At the r2SCAN+rVV10 level, I41/a BaMoO4(001) on C2/m Al2O3(100) shows a work of separation of 0.933 J/m², a shortest distance across of 1.98 Å and an interface dipole of -0.959 eV.